Calculations on cubic La₆Pt₁₃Zn₄ (Im-3m) with r2SCAN yield an absolute value of the nuclear quadrupole coupling constant of zinc of 31.3 MHz and a Zn NQR frequency ν_NQR (highest line) of 9.39 MHz.
Calculations on Ca4HgSn2 (R-3m) with r2SCAN yield an interband absorption onset energy of 0.68 eV, a fraction of incident sunlight absorbed by an opaque specimen of 46 %, a T_vis of a 10 nm film of 22 %, a width of the hyperbolic frequency range of 0.00 eV and an average interband ε₂ between 800 and 2500 nm of 15.
With r2SCAN+U, we obtain for MnCrAsO6 (P42nm) (at 600 K) a lattice thermal conductivity along the a axis within a single 100 nm grain of 11 W m⁻¹ K⁻¹, a single-grain lattice thermal conductivity κ_l (b axis, 100 nm grain) of 11 W m⁻¹ K⁻¹ and a lattice thermal conductivity along the c axis within a single 100 nm grain of 13 W m⁻¹ K⁻¹.
With r2SCAN, we obtain for hexagonal LaNiAs (P-6m2) a worst-axis ρ_0λ of 138 ×10⁻¹⁶ Ω m².
Calculations on trigonal AgPdIrO₆ (P-31c) with r2SCAN yield a d(log moment)/d(log volume) of 1.00 and a B of 91.0 GPa.
Calculations on Sr3Mg3Al8 (Immm) with r2SCAN yield a L* value of 83, a CIELAB red-green coordinate a* of 1, a CIE b* of -3 and a CIE 1976 a,b chroma of 3.
Calculations on orthorhombic TaNi₃ (010) grown on zircon-type NbBO₄ (110) with r2SCAN+rVV10 yield a shortest film–substrate distance of 1.88 angstrom.
With r2SCAN, we obtain for monoclinic Ta₄BSe₅ (C2/m) an atomic volume of 20 A^3/atom.
With r2SCAN, we obtain for 2H-silver gallium oxide (P6₃/mmc) a √⟨u²⟩ per Cartesian component for Ag at 0 K of 0.039 angstrom, a √⟨u²⟩ per Cartesian component for Ga at 0 K of 0.036 angstrom and a √⟨u²⟩ per Cartesian component for O at 0 K of 0.051 angstrom.
With PBE0, we obtain for LiAgIn2Te4 (I-4) a theoretical VBM–CBM gap of 2.2 eV.
Calculations on tetragonal BaCu₂O₄ (I4₁/a) (at 600 K) with r2SCAN yield a 50% quantile of the κ_L-weighted phonon frequency distribution for a 100 nm grain size of 62 cm⁻¹ and a 90% quantile of the κ_L-weighted phonon frequency distribution for a 100 nm grain size of 208 cm⁻¹.
Calculations on MoSnO4 (P213) (+1.5% biaxial strain in the (001) plane) with HSE06 yield a theoretical direct gap E_g,dir of 3.992 eV.
Calculations on tetragonal Co₂NiCu (P4mm) with r2SCAN yield a net magnetic moment μ of 1.1 μB/atom.
Calculations on tetragonal MgZnC₄N₄S₄ (I-4) with GW (G0W0@HSE06) yield a theoretical direct gap E_g,dir of 7.184 eV.
With r2SCAN, we obtain for tetragonal GaAlSe₂ (I4/mcm) a Ga 4s orbital occupancy per atom of 1.8, a VBM-referenced center of mass of the occupied Ga 4s partial DOS of -4.03 eV, a Ga 4p orbital occupancy per atom of 1.0, an Al 3p orbital occupancy per atom of 1.7, a Se 4p orbital occupancy per atom of 4.6 and a VBM-referenced center of mass of the occupied Se 4p partial DOS of -2.61 eV.
With r2SCAN, we obtain for hexagonal Ti₅ZnBi₃ (P6₃/mcm) a L* value of 74, a CIELAB red-green coordinate a* of 1, a CIE b* of 6 and a CIE 1976 a,b chroma of 6.
Calculations on Zr3WSi2 (Fmm2) with r2SCAN+SOC yield an atomic volume of 18 A^3/atom.
With HSE06, we obtain for trigonal SnP₃O₉ (P312) a clamped-ion dielectric permittivity ε(∞) of 2.35, a refraction index of 1.53, a double refraction of 0.053, a sub-bandgap reflectance of 0.044 and an optical polarizability of 15.8 Å³ per formula unit.
Calculations on Sb-121 Mossbauer data on trigonal CrSnSbO₆ (P-31c) with r2SCAN yield a Sb Mössbauer isomer shift with respect to InSb of 7.97 mm/s, a Sb Mössbauer quadrupole coupling constant e²qQ of -1.55 mm/s, an EFG tensor eigenvalue V_zz for Sb of 3.54 ×10²¹ V/m² and a Sb-site field-gradient asymmetry parameter of 0.00.
Calculations on CuPt-ordered GaAlAs₂ (R3m) with r2SCAN yield a band gap pressure coefficient of 82.6 meV/GPa, a theoretical bandgap volume deformation potential α_V of -6.13 eV, a theoretical volume deformation potential of the minimum direct band gap of -6.13 eV and a B of 74.2 GPa.
Calculations on P_Ge at the PtGe₂(100)/Ge(001) interface (1.55×10¹⁴ per cm²) with r2SCAN (remark: the contact is strongly strained; a lone dopant may differ; an idealized interface; this method failed its lab check) yield an E(Ge site, PtGe₂ atomic layer 3) − E(main interface site) of 0.12 eV and an energy difference ΔE (Ge site in the bulk-like region of PtGe₂ minus main interfacial site) of 0.22 eV.
Calculations on rhombohedral Pb₅I₂F₈ (R3m) with GW (G0W0@r2SCAN) yield a theoretical smallest direct gap of 5.12 eV, a QP weight at the VBM of 0.79, a quasiparticle residue at the bottom of the conduction band of 0.82, a theoretical band gap with SOC of 3.81 eV and a theoretical smallest direct gap including spin–orbit coupling (SOC) of 4.47 eV.
With r2SCAN+rVV10 with HSE06 band edges, we obtain for a monoclinic HfSe₃ (001)/cubic CaF₂ (110) junction, coincidence cell 2 a hole barrier from HfSe₃ into CaF₂ of 3.11 eV and an electron barrier from CaF₂ into HfSe₃ of -5.56 eV.
Calculations on orthorhombic YMg₅Ag (Cmcm) with r2SCAN yield a worst-axis ρ_0λ of 24.5 ×10⁻¹⁶ Ω m².
Calculations on monoclinic Fe₃PdP₄ (Pm) with r2SCAN yield an average net Bader charge per Fe atom of 0.40 e, an average net Bader charge per Pd atom of -0.05 e and an average net Bader charge per P atom of -0.29 e.
With r2SCAN+U, we obtain for trigonal CsNiRhF₆ (P312) a m_e* (∥ ab) of 14 m₀ and a conduction-band effective mass along c of 40 m₀.
Calculations on monoclinic strontium orthogermanate (P2₁/c) with r2SCAN+SOC yield a VB spin splitting of 0.00 meV, a coefficient α of the SOC-induced valence-band spin splitting of 0.00 eV Å, a CB spin splitting of 0.00 meV and a spin-splitting parameter α of the conduction band of 0.00 eV Å.
Calculations on MgNi3B (Pm-3m) with r2SCAN yield an average Bader volume of Mg of 5.5 Å³, an average Bader volume of Ni of 14.3 Å³ and an average Bader volume of B of 7.6 Å³.
With HSE06, we obtain for substitutional chlorine on the oxygen site (Cl(O)) in a-HfSiO (atomic ratio Hf:Si:O = 16.7:16.7:66.7) (mean over sites) (remark: this method failed its lab check; a learned potential made the glass; only 1 of 6 sites gave a value) a Hubbard correlation energy U_eff of the center with charge 0 of -0.85 eV.
Calculations on copper at an interstitial site (Cuᵢ) in anti-CdCl2-type cesium oxide with r2SCAN+rVV10 with HSE06 band edges yield a trap depth E_c − E_t (+3/+2) of 2.26 eV, a trap level E_t − E_v (+2/+1) of 1.12 eV, a trap depth E_c − E_t (+2/+1) of 1.15 eV, a trap level E_t − E_v (+1/0) of 2.21 eV and a trap depth E_c − E_t (+1/0) of 0.05 eV.
Calculations on a complex of substitutional indium on the hafnium site and substitutional tantalum on the hafnium site (In(Hf)–Ta(Hf)) in monoclinic hafnium oxide (P2₁/c) with r2SCAN yield a trap level E_t − E_v (0/-1) of 4.07 eV and a trap level E_t − E_v (-1/-2) of 4.54 eV.
With r2SCAN+rVV10, we obtain for a-SiPTiBOx (Si:P:Ti:B = 58:16:15:11) (remark: a learned potential made the glass; the cells have voids) an isochoric specific heat capacity from harmonic phonons at 100 K of 0.272 J g⁻¹ K⁻¹, an isochoric specific heat capacity from harmonic phonons at 150 K of 0.418 J g⁻¹ K⁻¹, an isochoric specific heat capacity from harmonic phonons at 200 K of 0.540 J g⁻¹ K⁻¹, an isochoric specific heat capacity from harmonic phonons at 250 K of 0.642 J g⁻¹ K⁻¹, an isochoric specific heat capacity from harmonic phonons at room temperature of 0.729 J g⁻¹ K⁻¹ and an isochoric specific heat capacity from harmonic phonons at 400 K of 0.861 J g⁻¹ K⁻¹.